Calculations on Fe6PtPd (Cm) with DFT-r2SCAN yield a volume of the unit cell of 627.1 Å³ and a number of atoms in the cell of 48. With PET-OMat-S (machine-learned potential), we obtain for HfCr4Ga3 (P4/mmm) a volume of the unit cell of 119.1 Å³ and a number of formula units Z of 1. Calculations on Pd5CuIn4 (No. 123) with DFT-PBEsol yield a unit-cell volume of 161.8 Å³ and a number of atoms in the cell of 10. With DFT-r2SCAN, we obtain for GaBN2 (No. 115) a unit cell volume (Z = 1) of 33.71 Å³. With DFT-r2SCAN, we obtain for Ge2Zn2STe3 (No. 123) a conventional cell volume of 187.9 Å³, a number of formula units Z of 1 and a volume per atom of 23.49 Å³. Calculations on HfTiO4 (No. 119) with DFT (LDA) yield a unit cell volume of 147.7 Å³ and a number of atoms in the cell of 12. Calculations on Zr3AlN (No. 63) with DFT-r2SCAN yield a conventional cell volume (20 atoms) of 349.8 Å³ and a volume per atom of 17.49 Å³. Calculations on CrTaSe2Te2 (No. 187) with rVV10 (remark: not the ground state) yield a unit cell volume of 148.0 Å³ and a number of atoms in the cell of 6. With DFT-PBEsol, we obtain for InBAsSb (No. 25) a volume of the conventional unit cell of 89.69 Å³, a number of atoms in the cell of 4 and a volume per atom of 22.42 Å³. Calculations on Pb2ZrTiO6 (Fm-3m) with DFT-r2SCAN yield a volume of the unit cell (40 atoms) of 530.1 Å³ and a volume per atom of 13.25 Å³. With DFT-HSE06, we obtain for Hg4SeTe3 (No. 121) a cell volume of 542.4 Å³ and a number of atoms in the cell of 16. Calculations on WMoSeTe3 (No. 156) with rev-vdW-DF2 yield a unit cell volume of 144.7 Å³ and a number of atoms in the cell of 6. With DFT-r2SCAN, we obtain for SmTa26BC26 (No. 164) a unit cell volume of 611.3 Å³, a number of atoms in the cell of 54 and a volume per atom of 11.32 Å³. Calculations on 1T-ZrS2 with DFT (LDA) yield a volume of the conventional unit cell (Z = 1) of 62.73 Å³. With TM, we obtain for Zr2Ga (No. 140) a volume of the unit cell (12 atoms) of 240.8 Å³. With MACE-MPA-0 (machine-learned potential), we obtain for ZrSi3C2Ge2 (P3m1) (remark: doubtful: it relaxed to a cell whose proportions differ from the given one's by over 8%) a conventional cell volume of 123.1 Å³, a number of formula units Z of 1 and a volume per atom of 15.39 Å³.